DFT results

DFT (r2SCAN) gives LaPoF (space group P6$_3$/mmc) a convex hull distance ΔE$_{hull}$ of 12 meV/atom, a cohesive energy (E$_{coh}$) of 5.19 eV/atom, a ρ of 7.97 g cm⁻³ and a formation energy E$_f$ calculated with spin–orbit coupling (SOC) of -2.796 eV/atom.